compound & space group & method & remark & total magnetic moment per formula unit [μB] \\
\hline
scandium hafnium silicide (ScHfSi) & I4/mmm & r²SCAN & - & 0.32 \\
cobalt zinc oxide (CoZn$_{2}$O$_{3}$) & Cm & GGA-PBE & - & 0.00 \\
cubic K2CrF6 & Fm-3m & LAK & - & 2.00 \\
CuCl3 & P-1 & r2SCAN+U+rVV10 & - & 0.00 \\
AgI (silver iodide) & Cmcm & r2SCAN+rVV10 & - & 0.00 \\
iron nickel boride (FeNiB$_{2}$) & P2$_{1}$/c & r²SCAN & another spin order may be lower & 1.58 \\
sodium lanthanum oxide (Na$_{3}$LaO$_{3}$) & R$\bar{3}$ & r2SCAN+rVV10 & - & 0.00 \\
GeS2Br6F6 & P-3 & r2SCAN+D4 & - & 0.00 \\
scandium telluride (Sc$_{5}$Te$_{6}$) & C2/m & r2SCAN+rVV10 & - & 0.00 \\
Sr$_{10}$O(AsO$_{4}$)$_{6}$ & P$\bar{6}$ & HSE & - & 0.00 \\
strontium lanthanum zinc oxide (SrLa$_{2}$ZnO$_{5}$) & Pnma & r²SCAN & - & 0.00 \\
strontium calcium silicide (Sr$_{4}$CaSi$_{2}$) & C2/c & r²SCAN & - & 0.00 \\
β2-Na2UF6 & - & GGA-PBEsol & other calculations of this phase find no net moment & 2.00 \\
bismuth cobalt manganese oxide (Bi$_{2}$CoMnO$_{6}$) & R3 & r2SCAN+U & - & 6.0 \\
BiTeCl (bismuth tellurochloride) & P3m1 & r2SCAN+D4 & - & 0.00 \\
LaY7Sc2 & Immm & r²SCAN & - & 0.00 \\